DFT results

At the r2SCAN+rVV10 level, ZnS (110) [F-43m] grown on CuGaSe2 (110) [I-42d] (remark: this method missed its lab check) shows an Ec(film) - Ec(substrate) of 0.74 eV.